BEEF-vdW predicts that MnNi2 (No. 71) (remark: not the ground state; doubtful: it relaxed to a cell whose proportions differ from the given one's by over 8%) has a unit-cell volume of 71.17 Å³ and a number of formula units Z of 2.

DFT-PBEsol gives Ti2CSn (No. 40) a unit-cell volume of 290.4 Å³, a number of atoms in the cell of 16 and a volume per atom of 18.15 Å³.

DFT (r2SCAN) predicts that RhZr3S6 (No. 148) has a unit-cell volume (hexagonal axes) of 595.8 Å³ and a number of atoms in the cell of 30.

DFT (r2SCAN) gives In5Al2GaP3Sb5 (No. 6) a unit-cell volume (16 atoms) of 467.0 Å³.

r2SCANh gives wurtzite GaAs (P63mc) a unit-cell volume of 90.40 Å³, a number of atoms in the cell of 4 and a volume per atom of 22.60 Å³.

DFT (r2SCAN) predicts that Pb3ZnSe4 (No. 215) has a unit-cell volume of 279.6 Å³ and a number of atoms in the cell of 8.

DFT (r2SCAN) gives Cs2NaTaSe4 (No. 121) a unit-cell volume of 569.8 Å³ and a number of formula units Z of 2.

DFT-PBEsol gives InSc2N3 (No. 38) a unit-cell volume (24 atoms) of 328.2 Å³ and a volume per atom of 13.68 Å³.

SevenNet-0+D3(BJ) (machine-learned potential) predicts that As4Se3SCl4 (Cm) has a unit-cell volume of 575.7 Å³ and a number of formula units Z of 2.

SevenNet-0 (machine-learned potential) gives Na2PdH2 (No. 139) a unit-cell volume (Z = 2) of 146.3 Å³ and a volume per atom of 14.63 Å³.

hybrid DFT (HSE06) gives RbNS3 (No. 160) (remark: doubtful: it relaxed to a cell whose proportions differ from the given one's by over 8%) a unit-cell volume (hexagonal axes, Z = 3) of 443.2 Å³.

DFT (r2SCAN) predicts that 12R-Ba4ZrRu3O12 has a unit-cell volume (hexagonal axes) of 844.2 Å³, a number of formula units Z of 3 and a volume per atom of 14.07 Å³.

DFT-PBEsol predicts that In2LuAlSe5S (No. 1) has a unit-cell volume of 237.1 Å³ and a number of atoms in the cell of 10.

PBE0 predicts that yttrium hexaboride (No. 221) has a unit-cell volume (Z = 1) of 67.90 Å³.

DFT-PBEsol predicts that GeGa2S4 (No. 119) has a unit-cell volume of 255.5 Å³, a number of atoms in the cell of 14 and a volume per atom of 18.25 Å³.

PBE+D3(BJ) gives berndtite (tin disulfide) (No. 164) a unit-cell volume (Z = 1) of 67.55 Å³.